DFT results

* Ni(111) on NaCl(110) (rock salt structure): r²SCAN+rVV10 (remark: this method failed a lab check: a work of adhesion's change between two substrates) separation work 0.650 J/m², min(W_sep, 2γ_metal) 0.646 J/m², wetting angle θ 138 deg